trigonal Tl<sub>4</sub>Ba<sub>3</sub>V<sub>2</sub>O<sub>8</sub>TeBr<sub>2</sub> (P-3m1) by r2SCAN -> magnetic moment per formula unit 0.00 μB
orthorhombic Y<sub>3</sub>GeS<sub>2</sub> (Immm) by r2SCAN -> magnetic moment per formula unit 0.00 μB
TlUF6 (R-3) by PBEsol (remark: another spin order may be lower) -> magnetic moment per formula unit 1.00 μB
YCo2Ni2Sn (Cmmm) by r2SCAN (remark: another spin order may be lower) -> magnetic moment per formula unit 4.19 μB
rhombohedral Fe<sub>2</sub>Co<sub>3</sub>NiO<sub>8</sub> (R-3m) by PBE (remark: another spin order may be lower) -> magnetic moment per formula unit 10.62 μB
tetragonal CaCeV<sub>2</sub>O<sub>8</sub> (I-4m2) by HSE06 -> magnetic moment per formula unit 0.00 μB
hexagonal MnNiGe (P63/mmc) by revPBE (remark: other calculations of this phase find no net moment) -> magnetic moment per formula unit 3.12 μB
cubic CrGa<sub>4</sub> (Im-3m) by r2SCAN -> magnetic moment per formula unit 0.00 μB
tetragonal Sr<sub>4</sub>Ca<sub>2</sub>PbSnO<sub>2</sub> (P4/mmm) by r2SCAN -> magnetic moment per formula unit 0.00 μB
cubic HfTiFe<sub>4</sub> (F-43m) by r2SCAN -> magnetic moment per formula unit 7.11 μB
cubic Y<sub>3</sub>SnC (Pm-3m) by r2SCAN+rVV10 -> magnetic moment per formula unit 0.00 μB
orthorhombic HCN (prussic acid) (Imm2) by r2SCAN+D4 -> magnetic moment per formula unit 0.00 μB
InGa5N4 (P-4m2) by r2SCAN -> magnetic moment per formula unit 0.00 μB
monoclinic Mg<sub>4</sub>TaNbN<sub>6</sub> (C2) by r2SCAN -> magnetic moment per formula unit 0.00 μB
KHg2AlTe4 (C2221) by r2SCAN -> magnetic moment per formula unit 0.00 μB
tetragonal Co<sub>3</sub>Pd (I4/mmm) by PBEsol -> magnetic moment per formula unit 5.50 μB
monoclinic GdPtAl<sub>4</sub>Ge<sub>2</sub> (C2/m) by HISS (remark: another spin order may be lower) -> magnetic moment per formula unit 7.04 μB
MnSi2B12 (Pnma) by r2SCAN -> magnetic moment per formula unit 0.00 μB
rhombohedral Al<sub>2</sub>C (R-3m) by r2SCAN -> magnetic moment per formula unit 0.00 μB
VGaO3 (P63/mmc) by r2SCAN+rVV10 -> magnetic moment per formula unit 2.0 μB
YNiB4 (Pbam) by r2SCAN -> magnetic moment per formula unit 0.00 μB
Fe7Co5Ni2 (Cmmm) by PBE (remark: another spin order may be lower) -> magnetic moment per formula unit 29.61 μB
InGaF6 (R-3) by r2SCAN -> magnetic moment per formula unit 0.00 μB
tetragonal Sc<sub>2</sub>FeRu (P4/mmm) by PBEsol (remark: another spin order may be lower) -> magnetic moment per formula unit 1.2 μB